Simulation summary

AgCl6Pa in C2/m by r2SCAN+rVV10 -> electron affinity (EA) of a single layer 5.41 eV, monolayer thickness excluding van der Waals radii 3.70 angstrom, interlayer distance in the bulk crystal 5.51 angstrom, minimum interatomic separation between neighbouring layers 3.67 angstrom
NaTlBeF4 in P21/m by r2SCAN+rVV10 -> electron affinity (EA) of a single layer 1.16 eV, monolayer thickness excluding van der Waals radii 5.42 angstrom, interlayer distance in the bulk crystal 7.19 angstrom, minimum interatomic separation between neighbouring layers 3.13 angstrom
BaSSe in Cmcm by r2SCAN+rVV10 -> electron affinity (EA) of a single layer 3.25 eV, monolayer thickness excluding van der Waals radii 6.93 angstrom, interlayer distance in the bulk crystal 9.51 angstrom, minimum interatomic separation between neighbouring layers 3.37 angstrom
Ba2Bi2Se5 in P-3m1 by r2SCAN+rVV10 -> electron affinity (EA) of a single layer 5.18 eV, monolayer thickness excluding van der Waals radii 14.69 angstrom, lattice strain on going from bulk to free-standing monolayer -0.4 %, interlayer distance in the bulk crystal 17.28 angstrom, minimum interatomic separation between neighbouring layers 3.66 angstrom